First-principles data

r2SCAN gives La(CN2)Cl (space group P21/m) an elastic stiffness constant C11 of 194 GPa, an elastic stiffness constant C12 of 71.5 GPa, an elastic stiffness constant C13 of 35.7 GPa, an elastic stiffness constant C22 of 136 GPa, an elastic stiffness constant C23 of 57.4 GPa and an elastic stiffness constant C33 of 110 GPa.